Ca4P2IBr (P2/m)
functional: r²SCAN
unit-cell volume: 228.1 Å³
number of formula units Z: 1

Ta2MnSi6 (Immm, no. 71)
functional: r²SCAN
unit-cell volume: 245.7 Å³
number of atoms in the cell: 18

ZrSi3C4 (Pmm2)
functional: rev-vdW-DF2
unit-cell volume (Z = 1): 109.2 Å³
volume per atom: 13.65 Å³

ZnPtO3 (R-3, no. 148)
functional: r²SCAN
unit-cell volume (hexagonal axes): 326.1 Å³
number of formula units Z: 6

BaGa2MoS6 (P21)
functional: r²SCAN
unit-cell volume (80 atoms): 2033 Å³

Ba4GaAs4 (P42/nmc)
functional: r2SCAN+rVV10
unit-cell volume (Z = 2): 601.0 Å³

SrThP2 (I4_1/amd, no. 141)
functional: r2SCAN+rVV10
unit-cell volume: 434.2 Å³
number of atoms in the cell: 16
volume per atom: 27.14 Å³

Tb2Ir2CuZn (C2/m, no. 12)
functional: r²SCAN
unit-cell volume: 208.4 Å³
number of formula units Z: 2
volume per atom: 17.37 Å³

GaAl2 (I4/mmm, no. 139)
functional: GGA-PBEsol
unit-cell volume: 99.87 Å³
number of atoms in the cell: 6

Ce2Rh6Be (Fm-3m, no. 225)
functional: r²SCAN
unit-cell volume: 564.1 Å³
number of atoms in the cell: 36

NaTh2Ga2Ge2N2 (P-3m1)
functional: r²SCAN
unit-cell volume: 382.9 Å³
number of formula units Z: 2

Mg5S2SeTe2 (C2/m, no. 12)
functional: r²SCAN
unit-cell volume: 432.2 Å³
number of formula units Z: 2
volume per atom: 21.61 Å³